DFT results

formula & symmetry & functional & magnetic moment [μB per formula unit] \\
\hline
La$_{4}$Mn$_{2}$PdRhO$_{12}$ & P-1 & r2SCAN+U & 9.0 \\